compound	space group	functional	result
A15 Nb₃Pb	-	r2SCAN meta-GGA	unit cell volume (Z = 2) 153.2 Å³
strontium cadmium oxide SrCd₄O₅	C2/m	MACE-MPA-0 (machine-learned potential)	unit cell volume (20 atoms) 286.8 Å³; volume per atom 14.34 Å³
Cs2CaCl4	I4/mmm	PET-MAD-S 1.6 (machine-learned potential)	unit cell volume (Z = 2) 500.4 Å³
strontium magnesium zinc silicide SrMgZn₂Si₂	P3̄m1	MACE-MPA-0 (machine-learned potential)	unit cell volume (Z = 1) 119.8 Å³